Simulation summary

At the r2SCAN+U level, Mg6NiCrO8 (space group P4/mmm, no. 123) shows a total magnetic moment per formula unit of 5.39 μB. According to r2SCAN+rVV10, Ta3Bi5 (space group P21/m, no. 11) has a total magnetic moment per formula unit of 0.00 μB.